Computed values

When Li8Sb2Se [Immm] is calculated with DFT-r2SCAN, the cell volume V is 400.6 Å³ and the number of formula units Z is 2.
We ran sX-LDA on C4H8N2OS [P2_1/c] and found that its cell volume V (64 atoms) is 574.7 Å³ and its volume per atom is 8.979 Å³.